First-principles data

tetragonal YNiC (space group P4_2/mmc), compare: mixture | RPBE | V0 (RPBE) 15.63 Å3/atom | RPBE formation energy -0.388 eV per atom
Zr2TiVN4 (space group R-3m), compare: mixture | RPBE | V0 (RPBE) 10.96 Å3/atom | RPBE formation energy -1.310 eV per atom | maximum local magnetic moment (RPBE) 1.28 μ_B